Ta₂O₅(010) slab (C2/m, monoclinic), Ta₂O₅-terminated, with Ta₂O₅ beneath, from the bulk band edges by hybrid DFT (HSE06) -> surface EA 3.85 eV; vs measured: Ta2O5 (phase not stated): surface electron affinity 3.3 eV
BaCuO₂(010) slab (Cmcm, orthorhombic), Ba-terminated, with 2 O beneath, from the bulk band edges by hybrid DFT (HSE06) -> surface EA 0.69 eV